Task: estimate the DFT-PBEsol result for MgIrZn2 (I4/mmm, #139).
Answer: product of resistivity and electron mean free path, averaged over directions 10.64 10⁻¹⁶ Ω m², basal-plane ρλ 11.06 10⁻¹⁶ Ω m², ρ × λ parallel to the c axis 9.905 10⁻¹⁶ Ω m², Poisson's ratio νH in the Hill approximation 0.322, longitudinal sound velocity vl (polycrystalline) 4.562 km s⁻¹ and vt (polycrystal) 2.338 km s⁻¹